Simulation summary

monoclinic AuYSrSe3 (P2_1/m), (010) face, t_film = 4.1 Å
functional: HSE12
computed VBM–CBM gap: 2.53 eV

rock-salt ZnO (Fm-3m), Ca_Zn center, dopant: Ca, 3.7%
functional: HSE06 hybrid DFT
lattice parameter along the a axis: 4.294 Å
average distance from the dopant site to its 6 nearest neighbors: 2.251 Å
ΔV_atom/V_atom: 1.390 %

tetragonal BeCo2 (I4/mcm), (312) face
functional: r2SCAN meta-GGA
surface energy per unit area: 2.62 J m-2

triclinic CsBe2HP2O8 (P-1)
functional: r2SCAN shifted to the HSE06 gap
long-wavelength refractive index: 1.58
ε_inf: 2.49
refractive index at a wavelength of 589 nm: 1.59
Δn (long-wavelength limit): 0.022
589 nm birefringence: 0.022
V_d: 89

Ba3Ge2As4 (C2/c)
functional: r2SCAN+rVV10
Ge-site V_zz: -4.64 ×10²¹ V/m²
electric field gradient asymmetry η at the germanium nucleus: 0.82
absolute value of eQV_zz/h at the germanium nucleus: 22.0 MHz
Ge NQR frequency ν_NQR (highest line): 3.46 MHz

Pd5InP (P4/mmm)
functional: r2SCAN meta-GGA
phonon free energy at 50 K: 29 meV per atom
phonon free energy at 100 K: 25 meV per atom
phonon free energy at 200 K: 5 meV per atom
phonon free energy at 298 K: -27 meV per atom
phonon free energy at 600 K: -165 meV per atom
phonon free energy at 1000 K: -409 meV per atom

monoclinic VPdCuO6 (P2_1/m), v_O^0 center, under oxygen-rich conditions
functional: r2SCAN meta-GGA
ΔE_f: 0.01 eV

trigonal Cr2AuSbO4 (P3)
functional: r2SCAN+U+rVV10
mass per unit volume: 7.47 g/cm³
energy above the convex hull of competing phases: 34 meV per atom
Fermi-level density of states: 0.04 per eV per atom